{"compound": "BaSrGe3", "space_group": "Cmcm", "method": "r2SCAN", "states at the Fermi level per eV per atom of its element (Ba 5d)": 0.35, "states at the Fermi level per eV per atom of its element (Sr 4d)": 0.48, "states at the Fermi level per eV per atom of its element (Ge 4s)": 0.13, "states at the Fermi level per eV per atom of its element (Ge 4p)": 0.49}
{"compound": "non-crystalline SiAlON (29.6 at.% Si, 7.9 at.% Al, 45.7 at.% O and 16.9 at.% N)", "method": "r2SCAN+rVV10", "remark": "a learned potential made the glass", "electronic dielectric constant": 2.67, "static dielectric constant": 5.50}
{"compound": "Ti2SnO6", "space_group": "No. 150", "method": "HSE06", "calculated least direct gap [eV]": 3.98}
{"compound": "ZrSe3", "space_group": "No. 11", "system": "Sb substituting for Se, on the 2e position, fractional coordinates 0.61, 0.25, 0.83", "method": "DD-RSH-CAM", "transition level above valence band (0/-1) [eV]": 0.74, "transition level below conduction band (0/-1) [eV]": 0.37}